Computed values

Crystal & Space group & Method & Average volume per atom [Å3/atom] \\
\hline
CdZnGeSe4 & I-4 & PBEsol & 24.7 \\